{"compound": "CoTiNi2N", "space_group": "P4/mmm", "method": "PBEsol+DMFT", "maximum PM-phase persistent d-shell moment [μB]": 0.442, "largest equal-time local magnetic moment of any d shell [μB]": 1.632, "quasiparticle mass enhancement": 1.550}
{"compound": "La2NiLiGe4", "space_group": "Amm2", "method": "PBEsol+DMFT", "maximum PM-phase persistent d-shell moment [μB]": 0.046, "largest equal-time local magnetic moment of any d shell [μB]": 0.985, "quasiparticle mass enhancement": 1.080}
{"compound": "hexagonal Ni2Gd2GeSi", "space_group": "P-6m2, #187", "method": "PBEsol+DMFT", "maximum PM-phase persistent d-shell moment [μB]": 0.109, "largest equal-time local magnetic moment of any d shell [μB]": 1.016, "quasiparticle mass enhancement": 1.194}
{"compound": "ZrVMo2N4", "space_group": "P2/m", "system": "P2/m order with 22% unlike pairs", "method": "PBEsol+DMFT", "maximum PM-phase persistent d-shell moment [μB]": 0.413, "largest equal-time local magnetic moment of any d shell [μB]": 1.788, "quasiparticle mass enhancement": 1.353}
{"compound": "cubic Ti7Te", "space_group": "Fm-3m, #225", "method": "PBEsol+DMFT", "maximum PM-phase persistent d-shell moment [μB]": 0.352, "largest equal-time local magnetic moment of any d shell [μB]": 1.700, "quasiparticle mass enhancement": 1.247}
{"compound": "tetragonal PtMn3", "space_group": "P-4m2, #115", "system": "-1.6% uniaxial strain along [100]", "method": "PBEsol+DMFT", "maximum PM-phase persistent d-shell moment [μB]": 2.923, "largest equal-time local magnetic moment of any d shell [μB]": 3.265}
{"compound": "tetragonal dimanganese phosphide (Mn2P)", "space_group": "I4/mcm, #140", "method": "PBEsol+DMFT", "maximum PM-phase persistent d-shell moment [μB]": 0.719, "largest equal-time local magnetic moment of any d shell [μB]": 2.069, "quasiparticle mass enhancement": 1.833}
{"compound": "hexagonal FeGe", "space_group": "P6/mmm", "method": "PBEsol+DMFT", "maximum PM-phase persistent d-shell moment [μB]": 1.029, "largest equal-time local magnetic moment of any d shell [μB]": 1.920, "quasiparticle mass enhancement": 2.574}
{"compound": "monoclinic CoCa3C4", "space_group": "C2/m, #12", "method": "PBEsol+DMFT", "maximum PM-phase persistent d-shell moment [μB]": 0.425, "largest equal-time local magnetic moment of any d shell [μB]": 1.374, "quasiparticle mass enhancement": 1.802}
{"compound": "LaNiZnAl", "space_group": "R3m", "method": "PBEsol+DMFT", "maximum PM-phase persistent d-shell moment [μB]": 0.057, "largest equal-time local magnetic moment of any d shell [μB]": 0.961, "quasiparticle mass enhancement": 1.081}
{"compound": "Ir3Fe3Cu2", "space_group": "Cmmm", "system": "-3.6% biaxial strain in the (001) plane", "method": "PBEsol+DMFT", "maximum PM-phase persistent d-shell moment [μB]": 2.264, "largest equal-time local magnetic moment of any d shell [μB]": 2.571}
{"compound": "tetragonal VNbS5", "space_group": "P4/nmm, #129", "method": "PBEsol+DMFT", "maximum PM-phase persistent d-shell moment [μB]": 0.106, "largest equal-time local magnetic moment of any d shell [μB]": 1.740, "quasiparticle mass enhancement": 1.094}
{"compound": "Co3In7", "space_group": "Im-3m", "system": "neutral In vacancy (7-fold site), 40-atom cell", "method": "PBEsol+DMFT", "maximum PM-phase persistent d-shell moment [μB]": 0.975, "largest equal-time local magnetic moment of any d shell [μB]": 1.582}
{"compound": "TaNi4P2", "space_group": "P42/mnm", "method": "PBEsol+DMFT", "maximum PM-phase persistent d-shell moment [μB]": 0.055, "largest equal-time local magnetic moment of any d shell [μB]": 0.984}
{"compound": "orthorhombic Fe2RhNiMg4Sb4", "space_group": "I222, #23", "method": "PBEsol+DMFT", "maximum PM-phase persistent d-shell moment [μB]": 1.476, "largest equal-time local magnetic moment of any d shell [μB]": 2.112, "quasiparticle mass enhancement": 2.401}
{"compound": "tetragonal InFe2Ti2", "space_group": "P4/mbm, #127", "method": "PBEsol+DMFT", "maximum PM-phase persistent d-shell moment [μB]": 0.797, "largest equal-time local magnetic moment of any d shell [μB]": 1.886, "quasiparticle mass enhancement": 1.809}
{"compound": "triclinic VTi2Te4", "space_group": "P-1, #2", "system": "+1.6% biaxial strain in the (001) plane", "method": "PBEsol+DMFT", "maximum PM-phase persistent d-shell moment [μB]": 2.521, "largest equal-time local magnetic moment of any d shell [μB]": 2.858}
{"compound": "orthorhombic Co2Pt3", "space_group": "Cmmm, #65", "method": "PBEsol+DMFT", "maximum PM-phase persistent d-shell moment [μB]": 1.351, "largest equal-time local magnetic moment of any d shell [μB]": 1.819, "quasiparticle mass enhancement": 2.637}
{"compound": "La2Rh3Ge", "space_group": "R-3m", "method": "PBEsol+DMFT", "maximum PM-phase persistent d-shell moment [μB]": 0.039, "largest equal-time local magnetic moment of any d shell [μB]": 1.204, "quasiparticle mass enhancement": 1.062}
{"compound": "tetragonal CoIrZr6", "space_group": "I4/mmm, #139", "system": "on the lattice of Ti6IrCo", "method": "PBEsol+DMFT", "maximum PM-phase persistent d-shell moment [μB]": 0.492, "largest equal-time local magnetic moment of any d shell [μB]": 1.481, "quasiparticle mass enhancement": 1.269}
{"compound": "TiNb2Pb", "space_group": "P42/mmc", "method": "PBEsol+DMFT", "maximum PM-phase persistent d-shell moment [μB]": 0.406, "largest equal-time local magnetic moment of any d shell [μB]": 1.760, "quasiparticle mass enhancement": 1.246}
{"compound": "tetragonal CuIrBa2O6", "space_group": "I4/m, #87", "method": "PBEsol+DMFT", "maximum PM-phase persistent d-shell moment [μB]": 0.838, "largest equal-time local magnetic moment of any d shell [μB]": 0.959}
{"compound": "monoclinic VHfS4", "space_group": "C2/m, #12", "method": "PBEsol+DMFT", "maximum PM-phase persistent d-shell moment [μB]": 0.866, "largest equal-time local magnetic moment of any d shell [μB]": 1.890, "quasiparticle mass enhancement": 1.737}
{"compound": "trigonal Sn4Ni6Pd", "space_group": "P3m1, #156", "method": "PBEsol+DMFT", "maximum PM-phase persistent d-shell moment [μB]": 0.143, "largest equal-time local magnetic moment of any d shell [μB]": 0.993, "quasiparticle mass enhancement": 1.417}